First-principles data

r2SCAN+rVV10 run on CuGaSiP2S in P31 finished: E_form = -0.46 eV/atom
r2SCAN+rVV10 run on α-MnTe in P63/mmc finished: E_form = -0.56 eV/atom [experiment: formation enthalpy = -108.7 kJ/mol (298 K)]